Simulation summary

formula  symmetry  functional  energy above the convex hull [meV per atom]  atomization energy per atom [eV atom⁻¹]  volumetric mass density [g cm⁻³]  energy of formation including the spin-orbit interaction [eV atom⁻¹]
InGeIrO<sub>6</sub>  P-31c  DFT-r2SCAN  37  4.79  7.88  -1.420